Calculated properties

- ilmenite-type manganese metastannate: SevenNet-0 (machine-learned potential) conventional cell volume (hexagonal axes, 30 atoms) 378.4 Å³